First-principles data

r²SCAN+rVV10 run on ThCBr (C2/m) finished: volume = 23.5 Å³/atom
r²SCAN+U+rVV10 run on MnBr2 (I-42d) finished: density-of-states mass of the electrons = 0.46 mₑ, electrons' least distance to the next band, among the states near their edge = 0.28 eV, electron mass in the lightest direction = 0.47 mₑ, electron mass in the heaviest direction = 0.51 mₑ, electrons' distance to the next band at their edge = 0.36 eV, density-of-states mass of the holes = 11.01 mₑ
r2SCAN meta-GGA run on SrAuGe3 (I4mm) finished: density = 7.69 g/cm³, cohesive energy = 3.78 eV/atom, states at Fermi level = 0.25 per eV per atom
HSE06 hybrid DFT run on NaLiAg2S2 (P-4m2) finished: net magnetic moment = 0.00 μB/atom